Computed values

Crystal; Space group; Case; Theory; Result
delafossite RhAgO₂; -; temperature: 600 K; DFT (r2SCAN); "phononic part of the thermal conductivity 25 W/(m K); κL (isotopically pure) 25 W/(m K); lattice contribution to the thermal conductivity with 100 nm grains 18 W/(m K); phonon thermal diffusivity Dph 8.3 mm²/s; heat capacity at constant volume (Cv) 3.02 MJ/(m³ K); anharmonic phonon linewidth as a percentage of phonon frequency (weighted by heat capacity) 2.2"
monoclinic AlNdBa₂O₅; #4; temperature: 300 K; DFT (r2SCAN); "a-axis phonon thermal conductivity κph 0.96 W/(m K); b-direction phonon thermal conductivity kph 1.0 W/(m K); κph ∥ c 0.91 W/(m K)"
orthorhombic CrAsSe₃; #62; temperature: 600 K; r²SCAN+rVV10; "phononic part of the thermal conductivity 1.5 W/(m K); κL (isotopically pure) 1.5 W/(m K); lattice contribution to the thermal conductivity with 100 nm grains 1.3 W/(m K); phonon thermal diffusivity Dph 0.85 mm²/s; heat capacity at constant volume (Cv) 1.81 MJ/(m³ K); anharmonic phonon linewidth as a percentage of phonon frequency (weighted by heat capacity) 2.9"
Y3ScO6; Cmc21; at 600 K; DFT (r2SCAN); "a-axis phonon thermal conductivity κph 2.4 W/(m K); b-direction phonon thermal conductivity kph 2.3 W/(m K); κph ∥ c 3.1 W/(m K)"
tetragonal Mn₄CsCl₉; #88; temperature: 300 K; r²SCAN+U+rVV10; "phononic part of the thermal conductivity 0.74 W/(m K); κL (isotopically pure) 0.75 W/(m K); lattice contribution to the thermal conductivity with 100 nm grains 0.64 W/(m K); phonon thermal diffusivity Dph 0.47 mm²/s; heat capacity at constant volume (Cv) 1.59 MJ/(m³ K); anharmonic phonon linewidth as a percentage of phonon frequency (weighted by heat capacity) 5.2"
hexagonal NaLa₂C₃O₉F; #187; temperature: 300 K; DFT (r2SCAN); "a-axis phonon thermal conductivity κph 2.4 W/(m K); b-direction phonon thermal conductivity kph 2.4 W/(m K)"
monoclinic RuBiO₄; #7; temperature: 300 K; DFT (r2SCAN); "a-axis phonon thermal conductivity κph 1.6 W/(m K); b-direction phonon thermal conductivity kph 2.1 W/(m K); κph ∥ c 3.4 W/(m K)"
cubic Ti₃Zn₂O₈; -; temperature: 300 K; DFT (r2SCAN); "phononic part of the thermal conductivity 8.2 W/(m K); κL (isotopically pure) 8.3 W/(m K); lattice contribution to the thermal conductivity with 100 nm grains 3.6 W/(m K); phonon thermal diffusivity Dph 3.0 mm²/s; heat capacity at constant volume (Cv) 2.74 MJ/(m³ K); anharmonic phonon linewidth as a percentage of phonon frequency (weighted by heat capacity) 2.6"
triclinic Pt₂CuF₁₂; #2; temperature: 300 K; r²SCAN+rVV10; "a-axis phonon thermal conductivity κph 2.3 W/(m K); b-direction phonon thermal conductivity kph 2.8 W/(m K); κph ∥ c 1.4 W/(m K)"
cubic SnPtSe; #198; temperature: 300 K; DFT (r2SCAN); "phononic part of the thermal conductivity 10 W/(m K); κL (isotopically pure) 10 W/(m K); lattice contribution to the thermal conductivity with 100 nm grains 4.8 W/(m K); phonon thermal diffusivity Dph 5.4 mm²/s; heat capacity at constant volume (Cv) 1.88 MJ/(m³ K); anharmonic phonon linewidth as a percentage of phonon frequency (weighted by heat capacity) 0.44"
Co5AlO8; R-3m; at 300 K; r²SCAN+U; "a-axis phonon thermal conductivity κph 54 W/(m K); b-direction phonon thermal conductivity kph 54 W/(m K); κph ∥ c 53 W/(m K)"
trigonal PtZnTeO₆; #163; temperature: 300 K; DFT (r2SCAN); "phononic part of the thermal conductivity 10 W/(m K); κL (isotopically pure) 10 W/(m K); lattice contribution to the thermal conductivity with 100 nm grains 6.2 W/(m K); phonon thermal diffusivity Dph 3.7 mm²/s; heat capacity at constant volume (Cv) 2.68 MJ/(m³ K); anharmonic phonon linewidth as a percentage of phonon frequency (weighted by heat capacity) 1.3"
monoclinic MnMgY₂O₆; #14; temperature: 600 K; r²SCAN+U; "phononic part of the thermal conductivity 3.6 W/(m K); κL (isotopically pure) 3.6 W/(m K); lattice contribution to the thermal conductivity with 100 nm grains 2.9 W/(m K); phonon thermal diffusivity Dph 1.0 mm²/s; heat capacity at constant volume (Cv) 3.52 MJ/(m³ K); anharmonic phonon linewidth as a percentage of phonon frequency (weighted by heat capacity) 3.5"
molysite (iron(III) chloride); -; temperature: 600 K; r²SCAN+U+rVV10; "phononic part of the thermal conductivity 1.6 W/(m K); κL (isotopically pure) 1.6 W/(m K); lattice contribution to the thermal conductivity with 100 nm grains 1.4 W/(m K); phonon thermal diffusivity Dph 0.92 mm²/s; heat capacity at constant volume (Cv) 1.76 MJ/(m³ K); anharmonic phonon linewidth as a percentage of phonon frequency (weighted by heat capacity) 6.5"
Li2BeSiO4; C2221; at 600 K; DFT (r2SCAN); "phononic part of the thermal conductivity 7.2 W/(m K); κL (isotopically pure) 7.2 W/(m K); lattice contribution to the thermal conductivity with 100 nm grains 5.4 W/(m K); phonon thermal diffusivity Dph 1.8 mm²/s; heat capacity at constant volume (Cv) 3.97 MJ/(m³ K); anharmonic phonon linewidth as a percentage of phonon frequency (weighted by heat capacity) 4.2"
tetragonal cesium monouranate; #139; temperature: 300 K; DFT (r2SCAN); "phononic part of the thermal conductivity 3.8 W/(m K); κL (isotopically pure) 3.8 W/(m K); lattice contribution to the thermal conductivity with 100 nm grains 3.1 W/(m K); phonon thermal diffusivity Dph 2.2 mm²/s; heat capacity at constant volume (Cv) 1.74 MJ/(m³ K); anharmonic phonon linewidth as a percentage of phonon frequency (weighted by heat capacity) 2.6"
triclinic CrZnP₂O₇; #2; temperature: 300 K; r²SCAN+U; "phononic part of the thermal conductivity 2.8 W/(m K); κL (isotopically pure) 2.8 W/(m K); lattice contribution to the thermal conductivity with 100 nm grains 2.4 W/(m K); phonon thermal diffusivity Dph 1.1 mm²/s; heat capacity at constant volume (Cv) 2.47 MJ/(m³ K); anharmonic phonon linewidth as a percentage of phonon frequency (weighted by heat capacity) 2.6"
cubic GeSi₇; #215; temperature: 600 K; DFT (r2SCAN); "phononic part of the thermal conductivity 30 W/(m K); κL (isotopically pure) 32 W/(m K); lattice contribution to the thermal conductivity with 100 nm grains 14 W/(m K); phonon thermal diffusivity Dph 16 mm²/s; heat capacity at constant volume (Cv) 1.91 MJ/(m³ K); anharmonic phonon linewidth as a percentage of phonon frequency (weighted by heat capacity) 0.71"
1111-type FeCaAsF; -; temperature: 300 K; DFT (r2SCAN); "phononic part of the thermal conductivity 7.1 W/(m K); κL (isotopically pure) 7.1 W/(m K); lattice contribution to the thermal conductivity with 100 nm grains 5.0 W/(m K); phonon thermal diffusivity Dph 3.1 mm²/s; heat capacity at constant volume (Cv) 2.31 MJ/(m³ K); anharmonic phonon linewidth as a percentage of phonon frequency (weighted by heat capacity) 1.1"
trigonal PtBiSbO₆; #163; temperature: 600 K; DFT (r2SCAN); "phononic part of the thermal conductivity 3.8 W/(m K); κL (isotopically pure) 3.9 W/(m K); lattice contribution to the thermal conductivity with 100 nm grains 3.1 W/(m K); phonon thermal diffusivity Dph 1.3 mm²/s; heat capacity at constant volume (Cv) 2.87 MJ/(m³ K); anharmonic phonon linewidth as a percentage of phonon frequency (weighted by heat capacity) 2.2"
monoclinic Ti₄Fe₂Ba₂O₁₃; #12; temperature: 300 K; r²SCAN+U; "phononic part of the thermal conductivity 3.9 W/(m K); κL (isotopically pure) 3.9 W/(m K); lattice contribution to the thermal conductivity with 100 nm grains 2.9 W/(m K); phonon thermal diffusivity Dph 1.5 mm²/s; heat capacity at constant volume (Cv) 2.50 MJ/(m³ K); anharmonic phonon linewidth as a percentage of phonon frequency (weighted by heat capacity) 2.9"
monoclinic LiGeTaO₅; #14; temperature: 300 K; DFT (r2SCAN); "phononic part of the thermal conductivity 6.3 W/(m K); κL (isotopically pure) 6.3 W/(m K); lattice contribution to the thermal conductivity with 100 nm grains 4.4 W/(m K); phonon thermal diffusivity Dph 2.6 mm²/s; heat capacity at constant volume (Cv) 2.42 MJ/(m³ K); anharmonic phonon linewidth as a percentage of phonon frequency (weighted by heat capacity) 3.4"
Sn2SeS3; Cm; at 600 K; r²SCAN+rVV10; "phononic part of the thermal conductivity 3.9 W/(m K); κL (isotopically pure) 4.0 W/(m K); lattice contribution to the thermal conductivity with 100 nm grains 2.8 W/(m K); phonon thermal diffusivity Dph 2.3 mm²/s; heat capacity at constant volume (Cv) 1.69 MJ/(m³ K); anharmonic phonon linewidth as a percentage of phonon frequency (weighted by heat capacity) 4.3"
orthorhombic SiSeS; #46; temperature: 600 K; r²SCAN+rVV10; a-axis phonon thermal conductivity κph 5.5 W/(m K)